Simulation summary

r2SCAN+rVV10 predicts that Ra3SnSe3S (No. 36) has a unit cell volume (32 atoms) of 1091 Å³.

r2SCAN gives α-SrCr2O4 a unit cell volume of 349.4 Å³ and a number of atoms in the cell of 28.

r2SCAN gives CuAs2P2Br (No. 2) a unit cell volume (12 atoms) of 275.8 Å³ and a volume per atom of 22.98 Å³.

PBEsol gives NiPdSi2 (nickel palladium silicide) (No. 4) a unit cell volume (8 atoms) of 100.9 Å³.

PET-MAD-S 1.6 (machine-learned potential) gives PbZnTe2 (P3m1) (remark: doubtful: it relaxed to a cell whose proportions differ from the given one's by over 8%) a unit cell volume (Z = 3) of 398.5 Å³ and a volume per atom of 33.21 Å³.

EAM (force field) gives intermetallic Pt10NiPd (No. 12) a unit cell volume (24 atoms) of 360.2 Å³.

rVV10 predicts that tungsten ditelluride (No. 160) has a unit cell volume (hexagonal axes, Z = 3) of 240.8 Å³.

r2SCAN gives FrAsN2 (No. 227) a unit cell volume of 550.9 Å³ and a number of formula units Z of 8.

rVV10 predicts that C6N6S3 (No. 4) has a unit cell volume of 477.7 Å³, a number of atoms in the cell of 30 and a volume per atom of 15.92 Å³.

SevenNet-l3i5 (machine-learned potential) gives AlAsO4 (P21) a unit cell volume of 209.0 Å³ and a number of formula units Z of 2.

HSE06 gives MnNiF6 (manganese nickel fluoride) (No. 148) a unit cell volume (hexagonal axes, 24 atoms) of 292.5 Å³.

MACE-MPA-0 (machine-learned potential) gives Ir3Co (R-3m) a unit cell volume (hexagonal axes, Z = 3) of 165.4 Å³ and a volume per atom of 13.79 Å³.